Calculated properties

At the r²SCAN+rVV10 level, a tetragonal BaTiO3(110)/palmierite-type Ba3V2O8(01-12) junction shows a work per unit area to separate the interface into two free surfaces of 1.21 J/m², a minimum atom–atom distance between film and substrate of 2.30 Å and an interfacial dipole shift of 0.453 eV.
According to r²SCAN+rVV10, an orthorhombic Ca2Ge(011)/tetragonal Ba3SiO5(112) junction has a work per unit area to separate the interface into two free surfaces of 1.59 J/m², a minimum atom–atom distance between film and substrate of 2.26 Å and an interfacial dipole shift of 3.26 eV.
According to r²SCAN+rVV10, a cubic SrCl2(111)/hexagonal MoS2(0001) junction has a work per unit area to separate the interface into two free surfaces of 0.198 J/m², a minimum atom–atom distance between film and substrate of 3.36 Å and an interfacial dipole shift of -0.0219 eV.
At the r²SCAN+rVV10 level, a C49 ZrSi2(021)/hexagonal YGa2(11-20) junction shows a work per unit area to separate the interface into two free surfaces of 2.24 J/m², a minimum atom–atom distance between film and substrate of 2.35 Å and a contact potential difference Φ(ZrSi2) − Φ(YGa2) of 0.482 eV.
At the r²SCAN+rVV10 level, a monoclinic V2O5(001)/trigonal MgCl2(0001) junction shows a work per unit area to separate the interface into two free surfaces of 0.151 J/m², a minimum atom–atom distance between film and substrate of 3.13 Å and an interfacial dipole shift of 0.0138 eV.
At the r²SCAN+rVV10 level, a fluorite-type PrH2(110)/tetragonal Ba2PbO4(001) junction (remark: this method failed a lab check: work of separation) shows a work per unit area to separate the interface into two free surfaces of 1.57 J/m².
According to r²SCAN+rVV10, Fd-3m Pd13Te3(111) on P63/mmc Tl(0001) has a work per unit area to separate the interface into two free surfaces of 2.32 J/m², a minimum atom–atom distance between film and substrate of 2.70 Å and a contact potential difference Φ(Pd13Te3) − Φ(Tl) of 0.98 eV.
At the r²SCAN+rVV10 level, the tetragonal zirconia-structured HfO2(001)–Ag(111) interface (remark: this method failed a lab check: a work of adhesion's change between two substrates) shows a reversible work per unit area to separate the interface into two free surfaces of 0.630 J/m², a metal–substrate work of adhesion Wa (not exceeding 2σ_metal) of 0.629 J/m² and a Young–Dupré contact angle of 119 degrees.
At the r²SCAN+rVV10 level, an orthorhombic Sc2S3(001)/rock-salt MgO(100) junction shows a work per unit area to separate the interface into two free surfaces of 0.64 J/m², a minimum atom–atom distance between film and substrate of 2.13 Å and an interfacial dipole shift of 1.63 eV.
According to r²SCAN+rVV10, the Ta2C(01−11)–In(101) interface has a reversible work per unit area to separate the interface into two free surfaces of 2.21 J/m², a metal–substrate work of adhesion Wa (not exceeding 2σ_metal) of 1.03 J/m², a Young–Dupré contact angle of 0 degrees and an interface distance d_int of 2.28 Å.
According to r²SCAN+rVV10, Ni(111) on BeO(10−10) (wurtzite structure) (remark: this method failed a lab check: a work of adhesion's change between two substrates) has a reversible work per unit area to separate the interface into two free surfaces of 0.940 J/m², a metal–substrate work of adhesion Wa (not exceeding 2σ_metal) of 0.944 J/m² and a Young–Dupré contact angle of 128 degrees. As measured, Ni on BeO has a work of adhesion of 0.187 J/m² (liquid metal, hydrogen atmosphere, contact angle).
At the r²SCAN+rVV10 level, a cubic CdTe(111)B/hexagonal MoTe2(0001) junction shows a work per unit area to separate the interface into two free surfaces of 0.206 J/m², a minimum atom–atom distance between film and substrate of 3.89 Å and an interfacial dipole shift of 0.00473 eV.